First-principles data

r2SCAN+rVV10 run on amorphous Hf44Sc44Y12 oxide (remark: a learned potential made the glass) finished: κ_min (Cahill-Pohl, 300 K) = 0.99 W m-1 K-1, high-T Cahill-Watson-Pohl minimum thermal conductivity = 1.1 W m-1 K-1, speed of sound (longitudinal) = 5.27 km s⁻¹, transverse sound speed cT = 2.78 km s⁻¹
r²SCAN run on barium magnesium carbonate (space group No. 148), small hole polaron finished: trapping energy E_trap = 0.81 eV, height of the level above the top of the valence band = 2.06 eV, strain energy of the distorted lattice = 1.25 eV, activation energy for hopping = 0.32 eV
HSE06 run on C2H8Li2N8O8 (space group No. 15) finished: calculated minimum vertical gap between the valence and conduction bands = 2.45 eV, calculated SOC-corrected band gap = 2.38 eV
PBEsol+DMFT run on Zn7CuO8 (zinc copper oxide) (space group No. 123), (110)-plane biaxial strain: +2%, cell clamped out of plane finished: largest screened d-shell local moment in the paramagnetic phase = 0.929 Bohr magnetons, max. d-shell μ_inst = 0.966 Bohr magnetons
BEEF-vdW run on intermetallic TaTiNb5Pd (space group No. 71), +2.4% [100] uniaxial strain finished: volume = 18 Å^3/atom
r²SCAN run on CeReRuB6 (cerium rhenium ruthenium boride) (space group No. 44), (121)-oriented surface finished: specific surface energy = 1.9 J/m2
r²SCAN run on SrCaO2 (space group P4/mmm) finished: G = 68 GPa, tensile modulus = 168 GPa
GGA-PBEsol run on ordered SnS0.125Se0.75Te0.125 (space group No. 65) finished: volume = 27 Å^3/atom
r²SCAN run on Sc6V7C12 (scandium vanadium carbide) (space group No. 148) finished: compression modulus = 218 GPa
r²SCAN run on intermetallic Sr2AuZn3 (space group No. 69) (remark: metallic, and in good metals electrons carry most of the heat) finished: ratio of bulk to shear moduli (K/G) = 2.76, longitudinal sound velocity vL = 3.23 km s⁻¹, vt = 1.60 km s⁻¹, mean sound speed = 1.79 km s⁻¹, TD = 182 K, minimum phonon thermal conductivity = 0.42 W m-1 K-1
r2SCAN+rVV10 run on Ba1 Ge1 S3 (space group No. 12) finished: energy above hull (E_hull) = 30 meV per atom, cohesion energy = 4.42 eV atom⁻¹, calculated density = 3.94 g cm⁻³ [observed: Ba1 Ge1 S3 (orthorhombic): density = 3.83 g/cm³ (calculated from X-ray cell)]
r2SCAN+rVV10 run on NiSe (space group P-3m1) finished: calculated energy band gap = 0.0 eV
r2SCAN+rVV10 run on CaIn2Te4 (calcium indium telluride) (space group No. 125) finished: calculated density = 5.49 g cm⁻³, formation energy ΔEcp relative to the most competing phases = 35 meV per atom, cohesion energy = 3.31 eV atom⁻¹
rVV10 run on ZrSn2Se6 (zirconium tin selenide) (space group No. 12), keeping the ZrSn2S6 lattice (remark: without LO-TO splitting) finished: maximum zone-center phonon frequency (no LO-TO splitting) = 254 cm^-1
r2SCAN+rVV10 run on In3AsTeSe2 (space group Cm) finished: occupied Se 4p band center relative to the valence band maximum = -2.38 eV
HSE06 run on La6 P1 S5(010) (space group No. 12), slab thickness = 12.4 Å finished: calculated energy band gap = 0.0 eV